DFT (r2SCAN) predicts that tetragonal F6K2Sn (P42/mnm, #136) has a conventional cell volume of 342.2 Å³, a number of atoms in the cell of 18 and a volume per atom of 19.01 Å³.